We ran PET-OMat-S (machine-learned potential) on Zn₃Mg₄O₇ in I4/mmm, No. 139 (biaxially strained by -1.5% in the (001) plane) and found that its isotropic average of the lattice thermal conductivity tensor at room temperature is 8.762 W/(m·K), its κL (⊥ c, 300 K) is 10.57 W/(m·K) and its directionally averaged lattice thermal conductivity at room temperature without isotope scattering is 8.976 W/(m·K).